formula  space group  method  result
RuIr5B4  C2/m  r²SCAN  elastic modulus c46 32.5 GPa
R-3m YOF(0001)/P42/mnm SnO2(100) heterointerface  -  r2SCAN+rVV10 with HSE06 band edges  valence band offset of YOF with respect to SnO2 0.61 eV; conduction band offset of YOF with respect to SnO2 4.42 eV